DFT results

formula & space group & functional & logarithmic mean energy of the phonons that couple in r2SCAN [meV] & product of λ and the phonons' mean square energy in r2SCAN [meV²] \\
\hline
Cu$_5$CdSn$_2$Te$_4$Se$_4$ & P$\bar{4}$2m & r²SCAN & 8.8 & 24 \\